DFT results

Formula; Symmetry; Functional; Result
Ti3Co3Ge2Si; P-6; DFT (PBEsol); "unit-cell volume 117.8 Å³; number of formula units Z 1"
rhombohedral Na₂Li₂TeSe; R3m, #160; DFT (PBEsol); "volume of the conventional unit cell (hexagonal axes, 18 atoms) 445.4 Å³; volume per atom 24.74 Å³"
cubic Th₄PS₃; Pm3̄m, #221; DFT (r2SCAN); "cell volume 191.1 Å³; number of atoms in the cell 8"
tetragonal Np₂Rh₂In; P4/mbm, #127; DFT (PBEsol); "unit cell volume (10 atoms) 198.7 Å³; volume per atom 19.87 Å³"
cubic GeZrO₃; Pm3̄m, #221; DFT-LDA; "unit cell volume 67.15 Å³; number of formula units Z 1; volume per atom 13.43 Å³"
YMgTe2; Amm2; r2SCAN+rVV10; "unit cell volume 228.6 Å³; number of atoms in the cell 8; volume per atom 28.57 Å³"
rhombohedral GaSCl; R3m, #160; r2SCAN+D3(BJ); "unit cell volume (hexagonal axes, 9 atoms) 208.6 Å³; volume per atom 23.18 Å³"
tetragonal Rb₂TiBr₂Cl₄; I4/mmm, #139; r2SCAN+rVV10; "unit cell volume 507.2 Å³; number of formula units Z 2"
trigonal B₆PAs₃Sb₂; P3m1, #156; DFT (r2SCAN); volume of the unit cell (Z = 1) 177.3 Å³
rhombohedral RuIr₃; R3̄m, #166; DFT (r2SCAN); "cell volume V (hexagonal axes) 169.4 Å³; number of formula units Z 3"
hexagonal InAlP₂; P6̄m2, #187; DFT (PBEsol); "unit-cell volume 88.49 Å³; number of atoms in the cell 4; volume per atom 22.12 Å³"
orthorhombic AlSnTaO₆; P2₁2₁2, #18; r2SCAN+rVV10; cell volume (18 atoms) 190.4 Å³
orthorhombic WMo₂O₉; Amm2, #38; r2SCAN+D4; volume of the conventional unit cell (Z = 2) 314.9 Å³
CoRh2O4; Pnma; r2SCAN+U; unit-cell volume (Z = 4) 303.8 Å³
HgZn3S3Se; P3m1; WC; "conventional cell volume 173.9 Å³; number of atoms in the cell 8; volume per atom 21.73 Å³"
Ti(CO3)2; P21/c; hybrid DFT (HSE06); "cell volume 223.0 Å³; number of formula units Z 2"